Q: What does r²SCAN+rVV10 give for single-layer ZrS2 on a Zn(0001) electrode?
A: The Wad (unrelaxed) is 0.511 J/m^2, the equilibrium interlayer distance deq is 2.89 Å, the WF of the contact is 4.48 eV and the VL shift on addition of the two-dimensional layer is 0.808 eV.

Q: What does DFT (LDA) give for Y2SSe2 [R3m]?
A: The computed Eg (direct) is 2.305 eV.

Q: What does hybrid DFT (HSE06) give for ZnCrSF5 [P1]?
A: The maximum absolute site-projected moment within Cr spheres is 2.41 Bohr magnetons.

Task: estimate the DFT (r2SCAN) result for Mg2Nb2Ir3 [R-3m].
Answer: volume 17.6 A^3/atom